Within r2SCAN meta-GGA, Rb3LaF6 (P42/mcm, tetragonal) is found to have a magnetic moment of 0.00 μB per atom.
GaAl2SbAs2 (I-4m2, tetragonal) was studied in PW91, where its calculated minimum direct band gap equals 0.898 eV.
Na3Li2IO6 (C2/m) was studied in r2SCAN meta-GGA, where its V/N equals 11.6 Å³ per atom.
NaCrTe (P4/nmm, tetragonal) was studied in r²SCAN+rVV10, where its V/N equals 24.1 Å³ per atom.